Calculated properties

## tetragonal Ca1 In2 Te4 (space group #97)
AM05 results
cell volume (14 atoms): 469.5 Å³
volume per atom: 33.53 Å³

## orthorhombic Ir2 Mn1 (space group #65)
DFT-r2SCAN results
volume of the conventional unit cell: 166.8 Å³
number of formula units Z: 4

## rhombohedral Lu2 Ni3 Ru1 (space group #166)
r2SCAN+rVV10 results
unit cell volume (hexagonal axes, Z = 3): 266.6 Å³

## Cs2PbCdBr6 (space group Fm-3m)
r2SCAN+rVV10 results
unit cell volume (Z = 4): 1468 Å³

## cubic Al1 Fe1 Hf1 Ir1 (space group #216)
DFT-HSE06 results
volume of the unit cell: 232.3 Å³
number of formula units Z: 4

## Sr6TaS8 (space group Fm-3m)
DFT-PBEsol results
cell volume: 1616 Å³
number of atoms in the cell: 60

## triclinic Cl2 I2 Pb1 Sn1 (space group #2)
rVV10 results
unit-cell volume (Z = 2): 426.6 Å³
volume per atom: 35.55 Å³

## cubic C4H12Br4FeP (space group #216)
r2SCAN+D3(BJ) results
volume of the unit cell: 1330 Å³
number of formula units Z: 4

## cubic Ir1 Li1 Sn1 Ti1 (space group #216)
DFT (LDA) results
conventional cell volume (Z = 4): 236.7 Å³
volume per atom: 14.80 Å³

## Fe3P2O10 (space group C2/m)
DFT-PBE results
unit-cell volume: 347.7 Å³
number of formula units Z: 2
volume per atom: 11.59 Å³

## orthorhombic Nb2 Pt3 (space group #71)
PET-MAD-S 1.6 (machine-learned potential) results
unit cell volume (10 atoms): 161.0 Å³

## WSnS3Te (space group P21/m)
vdW-DF-C09 results
unit cell volume: 270.7 Å³
number of atoms in the cell: 12

## orthorhombic Ca2 Mo1 N4 Sr1 (space group #31)
PET-MAD-S 1.6 (machine-learned potential) results
unit cell volume: 278.9 Å³
number of atoms in the cell: 16

## double antiperovskite Na6OSI2
DFT-r2SCAN results
unit-cell volume (40 atoms): 972.8 Å³

## triclinic Pt2 Se6 Sn1 V1 (space group #1)
r2SCAN+rVV10 results
unit cell volume (80 atoms): 1741 Å³
volume per atom: 21.76 Å³

## rhombohedral Cu1 Pd3 Sb8 (space group #148)
DFT-r2SCAN results
cell volume V (hexagonal axes): 826.9 Å³
number of atoms in the cell: 36

## monoclinic Co4 La4 O11 (space group #6)
r2SCAN+U results
conventional cell volume (19 atoms): 240.0 Å³

## monoclinic C2 Hf2 Ta1 (space group #15)
DFT-r2SCAN results
unit cell volume (Z = 4): 285.2 Å³

## orthorhombic Cu1 O5 Zr2 (space group #19)
DFT-r2SCAN results
unit cell volume: 403.8 Å³
number of atoms in the cell: 32

## monoclinic Ag1 Cu2 Ru1 (space group #10)
DFT-PBEsol results
unit cell volume (4 atoms): 53.35 Å³
volume per atom: 13.34 Å³

## orthorhombic Mg1 O3 Zn2 (space group #25)
DFT-PBEsol results
volume of the unit cell (Z = 2): 141.6 Å³

## rhombohedral Na4 Sc3 Se8 Tm1 (space group #166)
DFT-r2SCAN results
volume of the unit cell (hexagonal axes): 1125 Å³
number of formula units Z: 3
volume per atom: 23.43 Å³

## monoclinic Br3 Ca1 I1 K2 (space group #8)
DFT-r2SCAN results
volume of the conventional unit cell (14 atoms): 492.3 Å³
volume per atom: 35.16 Å³

## tetragonal La1 Na1 O4 V1 (space group #129)
DFT-r2SCAN results
remark: not the ground state
cell volume V: 179.4 Å³
number of atoms in the cell: 14

## orthorhombic Co2 Rh3 Ti3 (space group #55)
DFT-PBE results
unit cell volume (16 atoms): 219.5 Å³

## rhombohedral Al2 Ba1 Hf1 O6 (space group #148)
vdW-DF2 results
unit cell volume (hexagonal axes, 30 atoms): 462.6 Å³
volume per atom: 15.42 Å³

## orthorhombic Ba1 Cu1 S3 Y1 (space group #63)
DFT-HSE06 results
conventional cell volume (Z = 4): 556.3 Å³

## Be3TaN3 (space group P63/mmc)
DFT-r2SCAN results
volume of the unit cell (56 atoms): 441.8 Å³
volume per atom: 7.890 Å³

## Be (space group P63/mmc)
DFT-PBE results
cell volume: 15.80 Å³
number of atoms in the cell: 2

## rhombohedral In1 Sc1 Se2 (space group #166)
DFT-HSE06 results
unit cell volume (hexagonal axes): 307.6 Å³
number of formula units Z: 3
volume per atom: 25.63 Å³

## Ba3GeO (space group Imma)
HSEsol+SOC results
cell volume V: 596.3 Å³
number of formula units Z: 4
volume per atom: 29.82 Å³

## orthorhombic Cl2 H5 N1 (space group #44)
SevenNet-l3i5+D3(BJ) (machine-learned potential) results
unit-cell volume: 219.6 Å³
number of atoms in the cell: 16
volume per atom: 13.72 Å³